Crystal, Symmetry, Theory, Largest principal refractive index at 1550 nm
OsV2N6H6, #193, "r2SCAN+rVV10 with the gap of HSE06, with independent particles", 3.41